[PBEsol+D3] BiCl2CuS (space group Cmcm), (1 0 0) slab, 4.0 Å film: surface ionization energy = 6.17 eV
[r2SCAN] Ga11O17Rb (space group P6_3/mmc): net moment = 0.00 μB per atom
[PET-OMAD-S (machine-learned potential)] Ta2Ti (space group Cmcm): volume = 17.2 Å³ per atom
[r²SCAN+rVV10] BeCN2 (space group Cc): energy of formation = -0.62 eV per atom
[r2SCAN] Lu2O4Zn (space group Fd-3m): energy of formation = -3.08 eV per atom
[PBEsol] AlB2-type hafnium diboride: density of states within about 0.2 eV of the Fermi level = 0.099 states/eV per atom, Drude plasma energy (mean over directions) = 4.701 eV, Drude plasma energy (in the basal plane) = 4.789 eV, Drude plasma energy (along c) = 4.519 eV, resistivity times mean free path, ρλ (mean over directions) = 21.93 10⁻¹⁶ Ω m², resistivity times mean free path, ρλ (in the basal plane) = 21.00 10⁻¹⁶ Ω m²
[PBEsol] B1 strontia: lattice constant a = 5.134 Å, density = 5.086 g/cm³, mean distance to the nearest neighbour = 2.567 Å, mean distance from O to its 6 nearest neighbours = 2.567 Å [experimental value: a = 5.15 Å (rock salt), density = 4.9 g/cm³]
[r²SCAN+D3(BJ)-ATM] 2H-tungsten(IV) selenide, -1.2% biaxial strain in the (0001) plane: lowest optical phonon at the zone centre (negative if imaginary) = 20.59 cm⁻¹
[HSE06] ErBi2O4Cl (space group P4/mmm) (remark: 4f levels left out): calculated least direct gap = 2.75 eV
[r²SCAN+rVV10] γ-PdCl2 (space group P21/c): energy of formation = -0.71 eV per atom [experimental value: PdCl2 (phase not stated): formation enthalpy = -40.5 kcal/mol (298 K)]
[r2SCAN] Hg2Te3Zn (space group Imm2), (0 1 0) slab, 6.7 Å film: calculated smallest direct gap = 1.301 eV
[PBE] HfTi3CN (space group Amm2), -2% uniaxial strain along [100]: density of states within about 0.2 eV of the Fermi level = 0.565 states/eV per atom
[r²SCAN+rVV10, from the Fermi surface] CaHPbTl5 (space group P4/nmm): mean plasma frequency = 4.63 eV
[rev-vdW-DF2] CrCl3 (space group P3212), sheet, 1 layer: cleavage energy = 0.16 J/m²
[isotropic Eliashberg theory in PBEsol] Ag2Ra (space group P6/mmm): superconducting temperature by isotropic Eliashberg theory = 0.0 K
[HSE06] LaIn3O6 (space group R3): calculated band gap = 3.32 eV